formula, symmetry, system, method, remark, result
rhombohedral NaInSe2(10-14)/tetragonal CdSiAs2(110) stack, -, -, r²SCAN+rVV10 with HSE06 band edges, -, valence offset (film less substrate) -1.32 eV; conduction offset (film less substrate) -0.989 eV
dinickel phosphide (Ni2P), "Fm-3m, No. 225", -, DFT-r2SCAN, -, mean Bader basin volume (Ni) 10.8 Å³; mean Bader basin volume (P) 13.5 Å³
thallium lead rhodium oxide (Tl2PbRh2O6), "C2/m, No. 12", -, DFT-r2SCAN, -, volume 15.5 Å³ per atom
TeSe2, "R-3m, No. 166", -, GW (G₀W₀@HSE06), -, calculated least direct gap 0.46 eV; quasiparticle weight at valence top 0.75; quasiparticle weight at conduction bottom 0.77; calculated band gap with spin-orbit coupling 0.33 eV; calculated least direct gap with spin-orbit coupling 0.33 eV
Fe-Ni-Pt compound FeNi3Pt4, "I4/mmm, No. 139", -, DFT-r2SCAN, -, interband ε2 (0.5 eV) 72; interband ε2 (0.75 eV) 59; interband ε2 (1 eV) 45; interband ε2 (1.25 eV) 37; interband ε2 (1.5 eV) 32; interband ε2 (2 eV) 27
ZrV2O7, Pa-3, holes, r²SCAN + SOC, "The holes are so heavy that they may hop rather than move in bands, which the calculation assumes", Seebeck coefficient at 300 K (doping 1e+18 per cm³) 779 μV/K; Seebeck coefficient at 300 K (doping 1e+19 per cm³) 581 μV/K; Seebeck coefficient at 300 K (doping 1e+20 per cm³) 382 μV/K; Seebeck coefficient at 300 K (doping 1e+21 per cm³) 181 μV/K
cesium lithium indium chloride (Cs2LiInCl6), "P-3m1, No. 164", "+1.5% [1-100] uniaxial strain, lateral dimensions fixed", DFT-PBEsol, -, lowest optical phonon at the zone centre (negative if imaginary) 31.85 cm⁻¹
TlVF2, R-3m, -, r²SCAN+U+rVV10, -, field gradient Vzz (F) -4.07 ×10²¹ V/m²; field gradient's asymmetry (F) 0.07
Sr2Cu5Si3, Ibam, -, DFT-r2SCAN, -, mean Bader charge (Sr) 1.36 e; mean Bader charge (Cu) -0.33 e; mean Bader charge (Si) -0.35 e
GeSiB5(101) surface, "C2/m, No. 12", -, r²SCAN+rVV10, -, surface energy 2.60 J/m²
C14 Laves phase DyOs2(10-10) surface, -, terminated by Dy2Os over 2 Os, DFT-r2SCAN, -, work function 3.15 eV
silver chromium fluoride (Ag2CrF5), "Immm, No. 71", -, r²SCAN+U, -, mean on site force constant (Ag) 60 N/m; mean on site force constant (Cr) 439 N/m; mean on site force constant (F) 116 N/m